First-principles data

crystal & space group & theory & result & observed \\
\hline
Te1 Zn1 & P6$_{4}$22 & r2SCAN+rVV10 & electron effective mass m$_{n}$* (density of states) 0.26 m₀; effective density of states in the conduction band at 300 K 3.3e+18 per cm³; gap to the next-higher conduction band 1.53 eV; hole effective mass 0.32 m₀; hole DOS effective mass 1.4 m₀; effective density of states in the valence band at 300 K 4.1e+19 per cm³ & Te1 Zn1 (phase not stated): hole mass = 0.6 m_e (directional geometric average mass) \\
Ca4NiCo3Si8O24 & P1 & r2SCAN+U & electron effective mass m$_{n}$* (density of states) 31 m₀; effective density of states in the conduction band at 300 K 4.4e+21 per cm³; E(next same-spin CB) − E(lowest CB) 0.00 eV; hole effective mass 19 m₀; hole DOS effective mass 8.6 m₀; effective density of states in the valence band at 300 K 6.3e+20 per cm³ & - \\
Cs2 Mo3 O12 Se1 & P6$_{3}$ & DFT (r2SCAN) & electron effective mass m$_{n}$* (density of states) 15 m₀; effective density of states in the conduction band at 300 K 1.5e+21 per cm³; gap to the next-higher conduction band 0.00 eV; hole effective mass 30 m₀; hole DOS effective mass 14 m₀; effective density of states in the valence band at 300 K 1.3e+21 per cm³ & - \\
C4 Mg3 O12 Sn1 & R32 & DFT (r2SCAN) & electron effective mass m$_{n}$* (density of states) 5.1 m₀; effective density of states in the conduction band at 300 K 2.9e+20 per cm³; gap to the next-higher conduction band 0.00 eV; hole effective mass 5.9 m₀; hole DOS effective mass 8.7 m₀; effective density of states in the valence band at 300 K 6.5e+20 per cm³ & - \\
Ba2 Sb2 Zn1 & Cmc2$_{1}$ & r2SCAN+rVV10 & electron effective mass m$_{n}$* (density of states) 0.43 m₀; effective density of states in the conduction band at 300 K 7.2e+18 per cm³; gap to the next-higher conduction band 0.59 eV; hole effective mass 0.34 m₀; hole DOS effective mass 0.40 m₀; effective density of states in the valence band at 300 K 6.4e+18 per cm³ & - \\
rhodochrosite (MnCO₃) & R3̄c & r2SCAN+U & electron effective mass m$_{n}$* (density of states) 1.8 m₀; effective density of states in the conduction band at 300 K 5.8e+19 per cm³; E(next same-spin CB) − E(lowest CB) 0.22 eV; hole effective mass 3.8 m₀; hole DOS effective mass 8.3 m₀; effective density of states in the valence band at 300 K 6e+20 per cm³ & - \\
Al2CS & P-4m2 & DFT (r2SCAN) & electron effective mass m$_{n}$* (density of states) 0.28 m₀; effective density of states in the conduction band at 300 K 3.7e+18 per cm³; gap to the next-higher conduction band 2.36 eV; hole effective mass 0.71 m₀; hole DOS effective mass 0.72 m₀; effective density of states in the valence band at 300 K 1.5e+19 per cm³ & - \\
Lu1 O6 Pu1 Ra2 & Fm$\bar{3}$m & DFT (r2SCAN) & electron effective mass m$_{n}$* (density of states) 20 m₀; effective density of states in the conduction band at 300 K 2.2e+21 per cm³; E(next same-spin CB) − E(lowest CB) 0.60 eV; hole effective mass 9.1 m₀; hole DOS effective mass 10 m₀; effective density of states in the valence band at 300 K 8.2e+20 per cm³ & - \\